DFT results

| compound | space group | method | result |
|---|---|---|---|
| PbV4O9 | P4/n | r2SCAN+U | volume of the unit cell (Z = 2) 368.5 Å³ |
| Ac₃K₄PuTe₈ | R3̄m, No. 166 | r2SCAN+rVV10 | volume of the unit cell (hexagonal axes, Z = 3) 1908 Å³; volume per atom 39.75 Å³ |
| ScIrGa2 | P21/m | DFT (PBEsol) | volume of the unit cell 131.4 Å³; number of atoms in the cell 8; volume per atom 16.43 Å³ |
| rock-salt CNb | Fm3̄m, No. 225 | PET-OMat-S (machine-learned potential) | volume of the unit cell (8 atoms) 91.41 Å³; volume per atom 11.43 Å³ |
| BiC₂O₆Tl | P2₁, No. 4 | rev-vdW-DF2 | volume of the unit cell (20 atoms) 286.2 Å³; volume per atom 14.31 Å³ |
| Ag₄GaLa₂Zn | R3̄m, No. 166 | PET-MAD-S 1.6 (machine-learned potential) | volume of the unit cell (hexagonal axes, 24 atoms) 521.4 Å³ |
| MgP2 | I4122 | DFT (PBEsol) | volume of the unit cell 253.6 Å³; number of atoms in the cell 12 |
| ordered AlSe₀.₅S₀.₅ | P6̄m2, No. 187 | PBE+D3(BJ) | volume of the unit cell 183.1 Å³; number of atoms in the cell 8; volume per atom 22.89 Å³ |
| Cu₂Nb | Immm, No. 71 | hybrid DFT (HSE06) | volume of the unit cell (6 atoms) 83.07 Å³; volume per atom 13.85 Å³ |
| ReSTe | F4̄3m, No. 216 | SevenNet-0 (machine-learned potential) | volume of the unit cell 1095 Å³; number of formula units Z 16 |
| Al₃Mo | P4/mmm, No. 123 | DFT (PBEsol) | volume of the unit cell (4 atoms) 62.06 Å³; volume per atom 15.52 Å³ |
| Ge₂Si | I4₁/amd, No. 141 | GFN1-xTB (tight binding) | volume of the unit cell 282.8 Å³; number of formula units Z 4 |
| Bi₄Co₃IrTi₄ | P4̄3m, No. 215 | DFT (r2SCAN) | volume of the unit cell (Z = 1) 223.6 Å³; volume per atom 18.63 Å³ |
| NaO₃Ta | Cmcm, No. 63 | CHGNet 0.3.0 (machine-learned potential) | volume of the unit cell (20 atoms) 344.0 Å³ |
| F₆MnSn | R3̄, No. 148 | r2SCAN+U | volume of the unit cell (hexagonal axes, 24 atoms) 346.6 Å³ |
| Au₂BaMgO₈V₂ | P3̄, No. 147 | DFT (r2SCAN) | volume of the unit cell 192.8 Å³; number of atoms in the cell 14 |
| Cs₂S₅Sb₂SeZn₂ | Cm, No. 8 | DFT-LDA | volume of the unit cell 635.0 Å³; number of atoms in the cell 24; volume per atom 26.46 Å³ |
| As₂Ni₂Zn | I4/mmm, No. 139 | r2SCAN+rVV10 | volume of the unit cell 146.2 Å³; number of atoms in the cell 10; volume per atom 14.62 Å³ |
| AlNbV₂ | I4/mmm, No. 139 | PET-OMat-S (machine-learned potential) | volume of the unit cell (16 atoms) 245.2 Å³ |
| NbPbRh | F4̄3m, No. 216 | DFT (PBEsol) | volume of the unit cell 238.9 Å³; number of formula units Z 4 |
| FeO(O2) | Imma | hybrid DFT (HSE06) | volume of the unit cell 163.5 Å³; number of atoms in the cell 16 |
| Mo₃NP | Cmcm, No. 63 | DFT (r2SCAN) | volume of the unit cell (20 atoms) 253.0 Å³ |
| C₂HfMo | P4/mmm, No. 123 | DFT (PBE) | volume of the unit cell (4 atoms) 45.48 Å³ |
| Al₂As₃Ga | R3, No. 146 | TPSS | volume of the unit cell (hexagonal axes) 837.6 Å³; number of formula units Z 6 |